First-principles data

compound; space group; functional; result
KLi3O2; P21/c; r2SCAN; "unit-cell volume 274.3 Å³; number of atoms in the cell 24"
monoclinic Ge₅S₄Se₆; C2/m; rev-vdW-DF2; "unit-cell volume 652.3 Å³; number of formula units Z 2"
monoclinic LuLaRb₂Te₄; P2/m; SevenNet-0 (machine-learned potential); unit-cell volume (8 atoms) 315.0 Å³
hexagonal MoHfN₂; P-6m2; PET-OMat-S (machine-learned potential); "unit-cell volume (4 atoms) 42.99 Å³; volume per atom 10.75 Å³"
yavapaiite-type BaSnP₂O₈; -; r2SCAN; unit-cell volume (24 atoms) 340.8 Å³
Cs2SeI4; I4/mmm; r2SCAN; "unit-cell volume (14 atoms) 739.9 Å³; volume per atom 52.85 Å³"
cubic Hf₃N₄; Fd-3m; SCAN; unit-cell volume (56 atoms) 724.1 Å³
monoclinic WK₂F₆; C2/m; r2SCAN+U; "unit-cell volume 271.4 Å³; number of atoms in the cell 18"
rhombohedral Pb₅STe₄; R-3m; PET-OMat-S (machine-learned potential); "unit-cell volume (hexagonal axes) 1009 Å³; number of formula units Z 3; volume per atom 33.62 Å³"
hexagonal LaSeF; P-6m2; r2SCAN; "unit-cell volume 64.23 Å³; number of formula units Z 1; volume per atom 21.41 Å³"
tetragonal Al₂WTi₃; P4/mmm; r2SCAN; unit-cell volume (Z = 1) 96.60 Å³
tetragonal Nb₂BiLiO₆; P4/mmm; PBE; "unit-cell volume 130.7 Å³; number of formula units Z 1; volume per atom 13.07 Å³"